Q: What does DFT-HSE06 give for Fe2O4B (Pmc21)?
A: The calculated smallest direct gap is 0.76 eV.

Task: estimate the r²SCAN+rVV10 with HSE06 band edges result for a Cd vacancy defect in Sn2CdBeAs4 (I-4) (remark: further charges may be stable).
Answer: unpaired electron count at charge +1 1, unpaired electron count at charge 0 0.00 and unpaired electron count at charge -2 0.00

Q: What does r²SCAN+U+rVV10 give for MoCs2Cl6 (Fm-3m)?
A: The occupation n_5p per Cs atom is 6.0, the occupied Cs 5p band center relative to the valence band maximum is -6.35 eV, the occupation n_4d per Mo atom is 4.4, the occupation n_3p per Cl atom is 5.5 and the occupied Cl 3p band center relative to the valence band maximum is -1.99 eV.

Q: What does DFT-PBEsol give for ordered NbReS0.5Te3.5 (P3m1) (remark: doubtful)?
A: The total magnetic moment per atom is 0.0 μB per atom.

Task: estimate the DFT-r2SCAN result for Zn2Au8Ca (C2/m).
Answer: second-order elastic constant C44 45.0 GPa, second-order elastic constant C55 22.4 GPa, second-order elastic constant C66 54.8 GPa, second-order elastic constant C15 2.3 GPa, second-order elastic constant C25 7.0 GPa and second-order elastic constant C35 5.3 GPa

Q: What does r²SCAN+rVV10 give for SnAuYSeS2 (Cmcm)?
A: The density ρ is 6.11 g/cm³.

Task: estimate the r²SCAN and r²SCAN+rVV10 result for AsOF (Cc).
Answer: electronic contribution to the dielectric constant 2.97, ionic contribution to the dielectric constant 2.33, optical refractive index 1.72, birefringence Δn 0.183, sub-bandgap reflectance 0.070 and electronic polarisability 4.49 Å³ per formula unit

Q: What does r²SCAN+rVV10 give for CsBr4Cl (I41/amd)?
A: The shortest Br–Br bond length is 2.43 Å, the shortest Br–Cl bond length is 2.75 Å and the shortest Cs–Br bond length is 3.63 Å.

Task: estimate the r²SCAN+rVV10 result for SrGeSe2 (Pmc21) (remark: without LO-TO splitting).
Answer: maximum zone-center phonon frequency (no LO-TO splitting) 263 1/cm

Q: What does r²SCAN+rVV10, against HSE06's band edges give for As replacing Te in ordered CdTe0.75Se0.25 (Pmm2)?
A: The distance of the deepest charge transition level from the closer band edge is 0.40 eV and the As acceptor level above the valence band maximum is 0.40 eV.

Q: What does r²SCAN+U give for AcFePoO6 (P-31c)?
A: The distance to the convex hull is 17 meV per atom, the density ρ is 7.23 g/cm³ and the ΔE_f with SOC is -1.880 eV atom⁻¹.

Q: What does r²SCAN+rVV10 give for NH4BeF3 (P21/c)?
A: The density ρ is 1.76 g/cm³.

Task: estimate the DFT-r2SCAN result for ZnPt2Rh2 (C2/m).
Answer: calculated band gap with SOC 0.00 eV

Task: estimate the DFT-r2SCAN result for ErVO4 (I41/amd) (at 600 K).
Answer: single-grain lattice thermal conductivity κ_l (a axis, 100 nm grain) 2.9 W/m-K, single-grain lattice thermal conductivity κ_l (b axis, 100 nm grain) 2.9 W/m-K and lattice thermal conductivity κ_L of an individual 100 nm crystallite along the c axis 3.9 W/m-K

Task: estimate the DFT-r2SCAN result for Hf2Ti3Ir (P63/mmc).
Answer: magnetic ordering (Curie) temperature 32 K, mean-field transition temperature T_MF 41 K, Θ_CW 41 K and magnon bandwidth W 99 meV

Q: What does r²SCAN+rVV10 give for the (0001) surface of Cr3GaZn2Te8 (R-3m) (terminated by a half layer of Ga, with Zn beneath)?
A: The specific surface energy is 0.5 J/m^2.

Q: What does DFT-r2SCAN give for ilmenite-type ZnTiO3 (R-3)?
A: The B/G is 3.09, the compressional wave velocity is 7.31 km s⁻¹, the transverse elastic wave velocity v_t is 3.47 km s⁻¹, the average acoustic velocity is 3.91 km s⁻¹, the Debye temperature θ_D is 535 K and the glass limit of κ_lat is 1.7 W/m-K.

Task: estimate the DFT-r2SCAN result for Au4Nb (I4/mmm).
Answer: V/N 17 Å³ per atom

Task: estimate the DFT-r2SCAN result for V2PaRbO7 (P4/mmm).
Answer: conduction-band effective mass parallel to the ab plane 4.3 m₀

Task: estimate the DFT-r2SCAN result for Ba2Au6InGa (C2/m).
Answer: density of states at the Fermi energy including spin-orbit interaction 0.34 per eV per atom

Task: estimate the DFT-r2SCAN result for Ni6CaB4 (P-3m1).
Answer: ρλ along the worst axis 17.1 ×10⁻¹⁶ Ω m²

Task: estimate the DFT-r2SCAN result for CrGa4 (Im-3m) (remark: without LO-TO splitting).
Answer: maximum zone-center phonon frequency (no LO-TO splitting) 341 1/cm

Q: What does RPBE give for InI (Cmcm) (remark: it relaxed far from the starting structure)?
A: The formation energy is -0.5 eV atom⁻¹.
Experiment gives it a formation enthalpy of -27.8 kcal/mol (298 K).

Task: estimate the DFT-r2SCAN result for the (11-20) surface of Yb2Sn (P63/mmc) (ending in Yb2Sn over Yb2Sn).
Answer: change in distance of the outermost Sn atoms from the slab midplane on relaxation 0.00 Å